orthorhombic Np3ZrP4 in Cmmm; r2SCAN; density of states at the Fermi level with spin-orbit coupling: 0.51 per eV per atom
monoclinic Tl2Ca2RuO6 in C2/m; r2SCAN; density of states at the Fermi level with spin-orbit coupling: 0.15 per eV per atom
tetragonal CrCo3Ir12 in P4/mmm; r2SCAN; density of states at the Fermi level with spin-orbit coupling: 0.93 per eV per atom; binding energy per atom relative to free atoms (SOC included): 5.91 eV per atom
tetragonal LaNi2SbAs in P4/nmm; r2SCAN; density of states at the Fermi level with spin-orbit coupling: 0.37 per eV per atom
ZrTaCr4 in F-43m; r2SCAN; density of states at the Fermi level with spin-orbit coupling: 0.54 per eV per atom; binding energy per atom relative to free atoms (SOC included): 4.39 eV per atom
Cr4PtGa17 in F-43m; r2SCAN; density of states at the Fermi level with spin-orbit coupling: 0.36 per eV per atom
cubic VWMo2 in Fm-3m; r2SCAN; density of states at the Fermi level with spin-orbit coupling: 0.49 per eV per atom
orthorhombic SrPtCuIn5 in Imm2; r2SCAN; density of states at the Fermi level with spin-orbit coupling: 0.30 per eV per atom
Mo3ReBe8 in P3m1; r2SCAN; density of states at the Fermi level with spin-orbit coupling: 0.22 per eV per atom
orthorhombic Ba4GaSn3 in Pmm2; r2SCAN; density of states at the Fermi level with spin-orbit coupling: 0.39 per eV per atom
monoclinic Pt2Cu3 in C2/m; r2SCAN; density of states at the Fermi level with spin-orbit coupling: 0.52 per eV per atom; binding energy per atom relative to free atoms (SOC included): 4.52 eV per atom
Y2IrAuAl4 in Amm2; r2SCAN; density of states at the Fermi level with spin-orbit coupling: 0.36 per eV per atom
monoclinic Y6Sb2Te3Se in C2/m; r2SCAN+rVV10; density of states at the Fermi level with spin-orbit coupling: 0.37 per eV per atom
Ac2WMoN6 in P4mm; r2SCAN; density of states at the Fermi level with spin-orbit coupling: 0.11 per eV per atom
hexagonal YbFe6Ge6 in P6/mmm; r2SCAN; density of states at the Fermi level with spin-orbit coupling: 0.33 per eV per atom
orthorhombic La4CoInSb in Cmcm; r2SCAN; density of states at the Fermi level with spin-orbit coupling: 0.64 per eV per atom